First-principles data

Compound, Symmetry, Theory, Result
barium sodium copper oxide (Ba₄NaCuO₆), C2/m, GGA-PBEsol, unit cell volume (24 atoms) 412.5 Å³
Ba₃IrAu intermetallic, P2₁/m, r²SCAN, cell volume (10 atoms) 369.5 Å³; volume per atom 36.95 Å³
ordered NbS₁.₇₅Se₀.₂₅, Cm, PBE+D3(BJ), cell volume V (24 atoms) 457.2 Å³; volume per atom 19.05 Å³
barium copper iridium germanide (Ba₂CuIrGe₆), Amm2, MACE-MPA-0 (machine-learned potential), unit cell volume (20 atoms) 440.7 Å³
manganese iron oxide (MnFeO₃), R3̄, r²SCAN+U, conventional cell volume (hexagonal axes) 303.6 Å³; number of formula units Z 6
AgCuIn4, I422, GGA-PBE, cell volume 260.7 Å³; number of formula units Z 2
Ge₃Sb₄, R3̄m, r²SCAN+rVV10, unit cell volume (hexagonal axes) 522.3 Å³; number of atoms in the cell 21
chalcopyrite Ga2AsP, I-42d, SOGGA, unit-cell volume (16 atoms) 337.4 Å³
Li₃Bi intermetallic, P6₃/mmc, GGA-PBEsol, volume of the conventional unit cell 154.1 Å³; number of formula units Z 2
Mo2S5, R-3m, r²SCAN+rVV10, "unit cell volume (hexagonal axes, Z = 3) 391.0 Å³; volume per atom 18.62 Å³"
LaSH, P6̄m2, MACE-MPA-0 (machine-learned potential), conventional cell volume 54.90 Å³; number of atoms in the cell 3; volume per atom 18.30 Å³
potassium thallium silver hydride (KTl₂AgH₄), Imm2, WC, unit cell volume (Z = 2) 287.1 Å³